Computed values

With DFT (PBEsol), we obtain for In3LiP4Sr (P-43m) a unit-cell volume (9 atoms) of 232.5 Å³.
With DFT-LDA, we obtain for Au2CuGa (P4/mmm) a unit-cell volume (Z = 1) of 59.14 Å³ and a volume per atom of 14.78 Å³.
Calculations on Se8Ti3V (P-3m1) with r2SCAN+rVV10 yield a unit-cell volume (Z = 1) of 260.4 Å³.
With DFT (PBEsol), we obtain for AgAl (R-3m) a unit-cell volume (hexagonal axes) of 97.17 Å³, a number of atoms in the cell of 6 and a volume per atom of 16.19 Å³.
With SevenNet-l3i5+D3(BJ) (machine-learned potential), we obtain for GaIn2SSe2 (P3m1) a unit-cell volume of 322.3 Å³ and a number of formula units Z of 2.
Calculations on CdMgO4Zn2 (Amm2) with DFT-LDA yield a unit-cell volume of 208.6 Å³, a number of formula units Z of 2 and a volume per atom of 13.04 Å³.
Calculations on cubic pyrochlore lead pyrotantalate with DFT (PBEsol) yield a unit-cell volume of 1225 Å³ and a number of atoms in the cell of 88.
Calculations on Pd3Pb2Te2 (Pmmn) with r2SCAN+rVV10 yield a unit-cell volume (Z = 2) of 332.1 Å³ and a volume per atom of 23.72 Å³.
With DFT (PBEsol), we obtain for bcc sodium a unit-cell volume (2 atoms) of 72.66 Å³.
Calculations on L12 LaPd3 (Pm-3m) with LDA+SOC yield a unit-cell volume (4 atoms) of 69.65 Å³.
With r2SCAN meta-GGA, we obtain for BaCl4Zn (Pbcn) a unit-cell volume (24 atoms) of 688.3 Å³.
With DFT (PBE), we obtain for MgO2 (I41/amd) a unit-cell volume (Z = 4) of 153.4 Å³.
With PET-OMat-S (machine-learned potential), we obtain for BaSc2SrTe6 (Cm) a unit-cell volume of 768.5 Å³ and a number of atoms in the cell of 20.
With r2SCAN meta-GGA, we obtain for GaSr2 (Pnma) a unit-cell volume of 430.9 Å³ and a number of atoms in the cell of 12.
Calculations on HfTe4V (P2/m) with r2SCAN+rVV10 yield a unit-cell volume (6 atoms) of 168.9 Å³ and a volume per atom of 28.15 Å³.
Calculations on TaN (P-62m) with LAK yield a unit-cell volume (6 atoms) of 70.06 Å³.